| crystal | symmetry | method | result |
|---|---|---|---|
| Fe2Co3 | R-3m, rhombohedral | r2SCAN | volume of the unit cell (hexagonal axes) 169.7 Å³; number of formula units Z 3; volume per atom 11.31 Å³ |
| Ag2HgSnTe4 | I-42m | PET-OMAD-S (machine-learned potential) | unit cell volume 528.7 Å³; number of atoms in the cell 16 |
| Heusler Co2FeGe | Fm-3m, cubic | AM05 | volume of the conventional unit cell (16 atoms) 179.4 Å³; volume per atom 11.21 Å³ |
| GeScSb3Te7 | P3m1, trigonal | LDA | cell volume (Z = 1) 356.9 Å³; volume per atom 29.74 Å³ |